Li$_{6}$AlCrO$_{4}$F$_{4}$ (P2/m)
functional: r²SCAN+U
density: 3.30 g cm⁻³
energy relative to the most stable decomposition products: 4 meV atom⁻¹

β-FeP4 (C2/c)
functional: r²SCAN
density: 4.21 g cm⁻³
energy relative to the most stable decomposition products: 46 meV atom⁻¹
atomisation energy per atom: 3.95 eV/atom
measured: FeP4 (monoclinic, P21/c): density = 4.13 g/cm³ (298 K, X-ray density)

barium europium bismuth oxide Ba$_{2}$EuBiO$_{6}$ (P$\bar{1}$)
functional: r²SCAN+rVV10
density: 7.55 g cm⁻³
energy relative to the most stable decomposition products: -86 meV atom⁻¹
atomisation energy per atom: 5.21 eV/atom

BaY2PdO5 (P4/mbm)
functional: r²SCAN
density: 6.68 g cm⁻³
energy relative to the most stable decomposition products: -2 meV atom⁻¹
atomisation energy per atom: 6.13 eV/atom

CsAgPdCl6 (F-43m)
functional: r²SCAN
density: 3.71 g cm⁻³
atomisation energy per atom: 2.68 eV/atom

Cs$_{2}$AgBiBr$_{6}$ double perovskite
functional: rev-vdW-DF2
density: 4.90 g cm⁻³
energy relative to the most stable decomposition products: -2 meV atom⁻¹

α-WP$_{2}$
functional: r²SCAN
density: 9.26 g cm⁻³
energy relative to the most stable decomposition products: 21 meV atom⁻¹
atomisation energy per atom: 5.30 eV/atom
total density of states (TDOS) at E$_{F}$: 0.25 per eV per atom
measured: density = 9.3 g/cm³ (α)

Li3Si (P63/mmc)
functional: GGA-PBE
density: 1.22 g cm⁻³
energy relative to the most stable decomposition products: 114 meV atom⁻¹
atomisation energy per atom: 2.49 eV/atom
total density of states (TDOS) at E$_{F}$: 0.51 per eV per atom